DFT results

crystal & space group & case & method & theoretical electronic band gap [eV] & observed \\
\hline
Sc4Pt3Au & R-3m & - & r²SCAN & 0.0 & - \\
In2CdS4 & Fd-3m & - & LDA & 1.1 & band gap = 2.28 eV (300 K, indirect, absorption) \\
CoNiZn2 & Fm-3m & - & vdW-DF2 & 0.0 & - \\
NaCaLuH6 & P-6 & at 10 GPa & HSE06 & 4.3 & - \\
NiMnSe2 & P-3m1 & - & HSE06 & 1.3 & - \\
In5GaSb6 & C2 & - & TM & 0.0 & - \\
D022 Pd3In & - & -3% [100] uniaxial strain & r²SCAN & 0.0 & - \\
Li2LaPuSe4 & P2/m & - & r2SCAN+rVV10 & 0.9 & - \\
Na2LiCu(CO3)(PO4) & P2_1/m & - & r2SCAN+U & 2.2 & - \\
Bi3AsS6 & Cmc2_1 & - & HSE06 & 1.9 & - \\
KLaPaS4 & Imma & - & HSE06 & 1.8 & - \\
PbTh(AsO4)2 & C2/m & - & HSE06 & 5.5 & - \\